Simulation summary

monoclinic GaMnSr3O6 in No. 15
functional: PBE+U
volume of the conventional unit cell (44 atoms): 613.8 Å³
volume per atom: 13.95 Å³

orthorhombic Pt2Pd6Rh in No. 71
functional: PET-OMat-S (machine-learned potential)
volume of the conventional unit cell (18 atoms): 273.8 Å³

orthorhombic Al2AuCuTe4 in No. 31
functional: r2SCAN+rVV10
volume of the conventional unit cell: 451.5 Å³
number of atoms in the cell: 16
volume per atom: 28.22 Å³

tetragonal PtNiCr2N in No. 123
functional: PBEsol
volume of the conventional unit cell (Z = 1): 54.93 Å³

orthorhombic FeTlBr3 in No. 38
functional: PBE
volume of the conventional unit cell (Z = 4): 608.0 Å³

Pb5MnSb2O11 in Cmcm
functional: r2SCAN+U
volume of the conventional unit cell: 1157 Å³
number of formula units Z: 4

trigonal AuIr4Os4Co in No. 164
functional: r2SCAN
volume of the conventional unit cell (Z = 2): 284.0 Å³

Rb2BaSnSe4 in I-42m
functional: r2SCAN+rVV10
volume of the conventional unit cell (Z = 2): 522.4 Å³

GaSnO3(NO) in Pc
functional: r2SCAN+rVV10
volume of the conventional unit cell: 172.1 Å³
number of atoms in the cell: 14

cubic Hg7Zr in No. 225
functional: r2SCAN
volume of the conventional unit cell (32 atoms): 743.0 Å³
volume per atom: 23.22 Å³

orthorhombic PdCs2As2 in No. 63
functional: HSEsol
volume of the conventional unit cell (Z = 4): 660.4 Å³

monoclinic Ru2NiSrO8 in No. 12
functional: r2SCAN+U
volume of the conventional unit cell (Z = 2): 350.9 Å³
volume per atom: 14.62 Å³

orthorhombic Co2YLa in No. 38
functional: PET-OMat-S (machine-learned potential)
volume of the conventional unit cell (Z = 2): 172.2 Å³

hexagonal PtGe in No. 186
functional: PBEsol
volume of the conventional unit cell (4 atoms): 67.41 Å³

trigonal Hg3OBF7 in No. 143
functional: r2SCAN+rVV10
volume of the conventional unit cell (Z = 1): 224.9 Å³
volume per atom: 18.74 Å³

melilite-type MgBa2Ge2O7
functional: r2SCAN
volume of the conventional unit cell: 391.3 Å³
number of formula units Z: 2